{"compound": "rhombohedral potassium metatantalate", "space_group": "R3m, No. 160", "method": "DFT-PBEsol", "volume of the unit cell (hexagonal axes) [Å³]": 190.5, "number of atoms in the cell": 15}
{"compound": "orthorhombic Nb2ReCoB3", "space_group": "Cmcm, No. 63", "method": "DFT-r2SCAN", "volume of the unit cell [Å³]": 297.6, "number of formula units Z": 4, "volume per atom [Å³]": 10.63}